Calculated properties

Calculations on L12 YTl3 with PET-MAD-S 1.6 (machine-learned potential) yield a volume of the unit cell of 106.1 Å³, a number of formula units Z of 1 and a volume per atom of 26.52 Å³.